Within r²SCAN, MoCrIr6 (P4/mmm) is found to have an interband imaginary permittivity ε″ at 3 eV of 31 and an interband imaginary permittivity ε″ at 5 eV of 8.8.

Within r2SCAN+rVV10, La6SbAs2Se3 (C2/m, no. 12) is found to have an interband imaginary permittivity ε″ at 3 eV of 5.7 and an interband imaginary permittivity ε″ at 5 eV of 7.4.

KRuP (P4/nmm, no. 129) was studied in r2SCAN+rVV10, where its interband imaginary permittivity ε″ at 0.5 eV equals 10, its interband imaginary permittivity ε″ at 0.75 eV equals 15, its interband imaginary permittivity ε″ at 1 eV equals 9.9, its interband imaginary permittivity ε″ at 1.25 eV equals 5.8, its interband imaginary permittivity ε″ at 1.5 eV equals 5.1 and its interband imaginary permittivity ε″ at 2 eV equals 8.1.

Hf2Ni4AlSi3 (P-4m2, no. 115) was studied in r²SCAN, where its interband imaginary permittivity ε″ at 3 eV equals 14 and its interband imaginary permittivity ε″ at 5 eV equals 9.3.

Within r2SCAN+rVV10, AgTe2Se (R3m, no. 160) is found to have an interband imaginary permittivity ε″ at 0.5 eV of 11, an interband imaginary permittivity ε″ at 0.75 eV of 32, an interband imaginary permittivity ε″ at 1 eV of 80, an interband imaginary permittivity ε″ at 1.25 eV of 82, an interband imaginary permittivity ε″ at 1.5 eV of 58 and an interband imaginary permittivity ε″ at 2 eV of 21.

Within r2SCAN+rVV10, Ag3ZrBr2Cl6 (C2/m, no. 12) is found to have an interband imaginary permittivity ε″ at 0.5 eV of 3.5, an interband imaginary permittivity ε″ at 0.75 eV of 2.8, an interband imaginary permittivity ε″ at 1 eV of 1.0, an interband imaginary permittivity ε″ at 1.25 eV of 1.7, an interband imaginary permittivity ε″ at 1.5 eV of 1.2 and an interband imaginary permittivity ε″ at 2 eV of 0.36.

Within r²SCAN, MgRh3 (Imm2, no. 44) is found to have an interband imaginary permittivity ε″ at 0.5 eV of 96, an interband imaginary permittivity ε″ at 0.75 eV of 86, an interband imaginary permittivity ε″ at 1 eV of 64, an interband imaginary permittivity ε″ at 1.25 eV of 48, an interband imaginary permittivity ε″ at 1.5 eV of 41 and an interband imaginary permittivity ε″ at 2 eV of 32.

NbCoP2 (Pnma, no. 62) was studied in r²SCAN, where its interband imaginary permittivity ε″ at 3 eV equals 14 and its interband imaginary permittivity ε″ at 5 eV equals 15.

Within r²SCAN, Nb4CN (C2/m) is found to have an interband imaginary permittivity ε″ at 0.5 eV of 27, an interband imaginary permittivity ε″ at 0.75 eV of 25, an interband imaginary permittivity ε″ at 1 eV of 31, an interband imaginary permittivity ε″ at 1.25 eV of 29, an interband imaginary permittivity ε″ at 1.5 eV of 26 and an interband imaginary permittivity ε″ at 2 eV of 21.

La3Rh4Al7 (C2/m, no. 12) was studied in r²SCAN, where its interband imaginary permittivity ε″ at 3 eV equals 12 and its interband imaginary permittivity ε″ at 5 eV equals 8.4.

Within r2SCAN+rVV10, Sr2RhAs (Amm2, no. 38) is found to have an interband imaginary permittivity ε″ at 3 eV of 7.5 and an interband imaginary permittivity ε″ at 5 eV of 5.2.

Within r²SCAN, FeRhIrGa (F-43m, no. 216) is found to have an interband imaginary permittivity ε″ at 3 eV of 20 and an interband imaginary permittivity ε″ at 5 eV of 7.1.

Within r2SCAN+rVV10, Sr3Ir2Sb3 (Cmcm, no. 63) is found to have an interband imaginary permittivity ε″ at 3 eV of 8.2 and an interband imaginary permittivity ε″ at 5 eV of 7.0.

Within r²SCAN, CaPd4Zn2 (Fmmm) is found to have an interband imaginary permittivity ε″ at 3 eV of 10 and an interband imaginary permittivity ε″ at 5 eV of 4.7.

Within r²SCAN, Sc5Al3C4 (P4/mbm, no. 127) is found to have an interband imaginary permittivity ε″ at 0.5 eV of 17, an interband imaginary permittivity ε″ at 0.75 eV of 13, an interband imaginary permittivity ε″ at 1 eV of 13, an interband imaginary permittivity ε″ at 1.25 eV of 11, an interband imaginary permittivity ε″ at 1.5 eV of 11 and an interband imaginary permittivity ε″ at 2 eV of 14.

AgGa (R-3m, no. 166) was studied in r²SCAN, where its interband imaginary permittivity ε″ at 3 eV equals 11 and its interband imaginary permittivity ε″ at 5 eV equals 3.0.